| compound | symmetry | method | result |
|---|---|---|---|
| BNaO3Sr | P2_1/c, monoclinic | DFT (r2SCAN) | elastic constant C11 169 GPa; elastic constant C12 60.3 GPa; elastic constant C13 45.3 GPa; elastic constant C22 146 GPa; elastic constant C23 45.4 GPa; elastic constant C33 120 GPa |
| Ba9Ca3Fe8La4O30 | P1, triclinic | r2SCAN+U | elastic constant C45 1.8 GPa; elastic constant C46 0.2 GPa; elastic constant C56 -1.4 GPa |
| PtSrZn4 | P-6m2, hexagonal | DFT (r2SCAN) | elastic constant C11 102 GPa; elastic constant C12 61.0 GPa; elastic constant C13 66.2 GPa; elastic constant C33 154 GPa; elastic constant C44 33.9 GPa |
| Na2RuO3 | C2/c | DFT (r2SCAN) | elastic constant C46 -12.5 GPa |
| O11Te4Yb2 | C2/c, monoclinic | DFT (r2SCAN) | elastic constant C46 -14.0 GPa |
| Ag2AsPS4 | P1, triclinic | r2SCAN+rVV10 | elastic constant C45 -9.8 GPa; elastic constant C46 4.6 GPa; elastic constant C56 4.4 GPa |
| Ag2BaGeIn | Imm2, orthorhombic | DFT (r2SCAN) | elastic constant C44 27.2 GPa; elastic constant C55 29.2 GPa; elastic constant C66 14.9 GPa |
| As2La6S3Sb | C2/m, monoclinic | r2SCAN+rVV10 | elastic constant C46 -11.1 GPa |
| Al2O12Se4Zn | Pc, monoclinic | DFT (r2SCAN) | elastic constant C46 0.8 GPa |
| LaO6Sr2W | P-1, triclinic | r2SCAN+U | elastic constant C45 -0.9 GPa; elastic constant C46 -4.9 GPa; elastic constant C56 4.2 GPa |
| C12H12I3N2Sb | P-1, triclinic | r2SCAN+rVV10 | elastic constant C24 -1.5 GPa; elastic constant C25 0.1 GPa; elastic constant C26 17.7 GPa; elastic constant C34 1.0 GPa; elastic constant C35 -0.6 GPa; elastic constant C36 0.7 GPa |
| F8Zn2Zr | C2/m, monoclinic | DFT (r2SCAN) | elastic constant C46 2.3 GPa |